Computed values

ZrLi$_{3}$NaSe$_{4}$ (P$\bar{4}$3m); GGA-PBEsol; c$_{44}$: 3.84 GPa; ν (Hill average): 0.353; longitudinal wave velocity of the polycrystalline aggregate: 3.079 km/s; S-wave velocity of the polycrystalline material: 1.466 km/s; θ$_{D}$^el: 163.3 K
VZrAs (I4/mmm); SevenNet-l3i5 (machine-learned potential); c$_{44}$: 64.97 GPa; ν (Hill average): 0.324
Ti$_{2}$WNbC$_{4}$ (R3m); PET-OMAD-S (machine-learned potential); c$_{44}$: 185.6 GPa; ν (Hill average): 0.261; longitudinal wave velocity of the polycrystalline aggregate: 7.533 km/s; S-wave velocity of the polycrystalline material: 4.286 km/s; θ$_{D}$^el: 653.0 K
PtY$_{2}$Te (R$\bar{3}$m); SevenNet-0 (machine-learned potential); c$_{44}$: 31.31 GPa; ν (Hill average): 0.339; longitudinal wave velocity of the polycrystalline aggregate: 3.706 km/s; S-wave velocity of the polycrystalline material: 1.827 km/s; θ$_{D}$^el: 200.4 K
BaGeAs2 (I-42d); MACE-MPA-0 (machine-learned potential); c$_{44}$: 8.41 GPa; highest zone-center phonon frequency of the computed cell: 239.8 cm⁻¹; ν (Hill average): 0.348; longitudinal wave velocity of the polycrystalline aggregate: 3.413 km/s; S-wave velocity of the polycrystalline material: 1.649 km/s; θ$_{D}$^el: 179.8 K
Cu4PtAg4 (I4/mmm); MACE-MPA-0 (machine-learned potential); c$_{44}$: 57.07 GPa; highest zone-center phonon frequency of the computed cell: 173.7 cm⁻¹; ν (Hill average): 0.359; longitudinal wave velocity of the polycrystalline aggregate: 3.756 km/s; S-wave velocity of the polycrystalline material: 1.760 km/s; θ$_{D}$^el: 238.1 K
HgPt$_{4}$Sc$_{5}$ (P4/mmm); MACE-MPA-0 (machine-learned potential); c$_{44}$: 51.61 GPa; ν (Hill average): 0.348; longitudinal wave velocity of the polycrystalline aggregate: 3.892 km/s; S-wave velocity of the polycrystalline material: 1.881 km/s; θ$_{D}$^el: 237.2 K
Ni$_{3}$Pd$_{2}$PtCo$_{4}$ (P4mm); EAM (force field); c$_{44}$: 98.58 GPa; ν (Hill average): 0.354; longitudinal wave velocity of the polycrystalline aggregate: 4.863 km/s; S-wave velocity of the polycrystalline material: 2.312 km/s; θ$_{D}$^el: 336.2 K